Computed values

Compound	Space group	Theory	Cell volume [Å³]	Number of formula units Z	Volume per atom [Å³]
monoclinic ScMoO2	P2/c, No. 13	r²SCAN+rVV10	105.4	2	13.17